Li2Mg2P3O9N (P213), O vacancy, site 12b at 0.01 0.89 0.21 by DD-RSH-CAM (remark: further charges may be stable) -> (+2/0) defect level above the top of the valence band 4.68 eV, (+2/0) defect level below the bottom of the conduction band 5.47 eV, (0/−1) defect level above the top of the valence band 8.04 eV, (0/−1) defect level below the bottom of the conduction band 2.11 eV, (−1/−2) defect level above the top of the valence band 8.63 eV, (−1/−2) defect level below the bottom of the conduction band 1.52 eV